TlYMo2O8 [#164] by DFT-r2SCAN -> valence-band separation Ev1 − Ev2 0.19 eV
GeNb2O6 [#146] by DFT-r2SCAN -> valence-band separation Ev1 − Ev2 0.36 eV
grossite (calcium dialuminate) by DFT-r2SCAN -> valence-band separation Ev1 − Ev2 0.47 eV
Rb3SF [P4/mbm] by r2SCAN+rVV10 -> valence-band separation Ev1 − Ev2 0.00 eV
TlY(CO3)2 [#15] by DFT-r2SCAN -> valence-band separation Ev1 − Ev2 0.28 eV
FrK2Ag3P2 [R-3m] by r2SCAN+rVV10 -> valence-band separation Ev1 − Ev2 0.00 eV
LiSbBr6 [#12] by r2SCAN+rVV10 -> valence-band separation Ev1 − Ev2 0.06 eV
Ca2AuP [#11] by DFT-r2SCAN -> valence-band separation Ev1 − Ev2 0.39 eV
Cs2TlAg3Cl6 [#123] by r2SCAN+rVV10 -> valence-band separation Ev1 − Ev2 0.01 eV
C3H6ClNO [#14] by r2SCAN+rVV10 -> valence-band separation Ev1 − Ev2 0.00 eV
Tl2HgSiF6 [#12] by DFT-r2SCAN -> valence-band separation Ev1 − Ev2 1.73 eV
Na2BeGeCl6 [#146] by r2SCAN+rVV10 -> valence-band separation Ev1 − Ev2 1.17 eV